First-principles data

compound	symmetry	theory	cell volume (Z = 2) [Å³]	volume per atom [Å³]
La3Sn2N3O4	Immm	MACE-MPA-0 (machine-learned potential)	354.8	14.78